DFT results

With DFT (r2SCAN), we obtain for KLaMgMoO6 in F-43m a volume of the conventional unit cell (Z = 4) of 489.2 Å³. Calculations on Ba2Co(SeO3)3 in P-1 with r²SCAN+U yield a volume of the conventional unit cell of 498.9 Å³ and a number of atoms in the cell of 30. Calculations on Ni3MnO4 in Pm-3m with r²SCAN+U yield a volume of the conventional unit cell (Z = 1) of 76.88 Å³ and a volume per atom of 9.610 Å³. With DFT (r2SCAN), we obtain for MgPt2Ga in Fm-3m a volume of the conventional unit cell (Z = 4) of 239.6 Å³. With r²SCAN+rVV10, we obtain for RbRhTe2 in R-3m a volume of the conventional unit cell (hexagonal axes) of 348.6 Å³, a number of formula units Z of 3 and a volume per atom of 29.05 Å³. With hybrid DFT (HSE06), we obtain for Ti2Ni2Cu2InAl in P-4m2 a volume of the conventional unit cell of 109.5 Å³, a number of atoms in the cell of 8 and a volume per atom of 13.69 Å³. With r²SCAN+rVV10, we obtain for Pb2CdI6 in P-31m a volume of the conventional unit cell of 366.2 Å³, a number of formula units Z of 1 and a volume per atom of 40.69 Å³. Calculations on Au2Ga in P6_3/mmc with DFT (r2SCAN) yield a volume of the conventional unit cell of 102.7 Å³, a number of formula units Z of 2 and a volume per atom of 17.12 Å³.